Simulation summary

Calculations on tetragonal AgZn2InTe4 (I-42m) with the study of doping limits (r2SCAN+rVV10, against HSE06's band edges) yield an n-type Fermi-level pinning position below the conduction band edge of 0.559 eV and a Fermi-level limit for hole doping, measured upward from the top of the valence band of 0.25 eV.
With r²SCAN, we obtain for Ag2Cr3NbS8 (P2/m) a band center ε_3p − E_VBM of occupied S states of -3.30 eV.
With PET-OMat corrected by r2SCAN, by classical dynamics at 300 K, we obtain for Rb3KLi2Fe2F12 (Pn-3m) (temperature: 800) a coefficient of linear thermal expansion (CLTE) at 300 K from MD simulations using a DFT-corrected machine-learning potential of 41.7 ppm/K.
Calculations on holes in Cs2ZrCl6 (Fm-3m) with r2SCAN + SOC yield a thermopower S with 1e+18 carriers/cm³ at 300 K of 739 μV K⁻¹, a thermopower S with 1e+19 carriers/cm³ at 300 K of 540 μV K⁻¹, a thermopower S with 1e+20 carriers/cm³ at 300 K of 344 μV K⁻¹ and a thermopower S with 1e+21 carriers/cm³ at 300 K of 153 μV K⁻¹.
Calculations on a complex of hafnium replacing silicon and a silicon-on-nitrogen antisite defect (Hf_Si–Si_N) in β-Si3N4 with HSE yield a binding energy of the complex (> 0 is attractive) for Fermi energy at mid-gap of -0.04 eV and a binding energy of the complex (> 0 is attractive) for neutral pair from neutral constituents of 0.48 eV.
With r²SCAN, we obtain for Be(OH)2 (P212121) an elastic stiffness C11 of 105 GPa, an elastic stiffness C12 of 5.3 GPa, an elastic stiffness C13 of 40.1 GPa, an elastic stiffness C22 of 121 GPa, an elastic stiffness C23 of 51.9 GPa and an elastic stiffness C33 of 98.7 GPa.
With MACE-MPA-0 (machine-learned potential), we obtain for tetragonal TaIn2 (P4/mmm) a maximum phonon frequency at Γ (simulation cell) of 181.8 1/cm.
With r²SCAN, we obtain for orthorhombic Li3P7 (P212121) an elastic stiffness C11 of 50.0 GPa, an elastic stiffness C12 of 20.6 GPa, an elastic stiffness C13 of 18.1 GPa, an elastic stiffness C22 of 38.8 GPa, an elastic stiffness C23 of 18.3 GPa and an elastic stiffness C33 of 37.3 GPa.
With r2SCAN+rVV10, we obtain for a film of hexagonal TaGe2(10-10) on tetragonal CuAlTe2(110) a shortest film–substrate distance of 2.38 Å and a dipole potential step across the interface of -0.57 eV.
Calculations on tetragonal ThCu4Al8 (I4/mmm) with r²SCAN yield a calculated E_g (with SOC) of 0.00 eV.
With r2SCAN and r2SCAN+rVV10, we obtain for monoclinic C4H4O4N2 (P21/c) an ε_s of 4.
With r²SCAN, we obtain for trigonal Sc3Sb2S (P-3m1) (remark: metallic, and in good metals electrons carry most of the heat) an electronic thermal conductivity from the Wiedemann–Franz law at 300 K of 18 W m-1 K-1, a bulk modulus divided by modulus of rigidity of 1.62, a compressional wave velocity of 5.33 km s⁻¹, a S-wave velocity V_S of 3.10 km s⁻¹, an average acoustic velocity of 3.44 km s⁻¹, a Θ_D of 362 K and a κ_min of 0.80 W m-1 K-1.